DFT results

crystal  symmetry  experiment  method  local spin moment on Co [μ_B]
perovskite potassium trifluorocobaltate(II)  No. 221  ordered moment 3.3 μB (perovskite, for Co)  RPBE  2.54
full-Heusler GaVCo2  -  -  GGA-PBE  0.95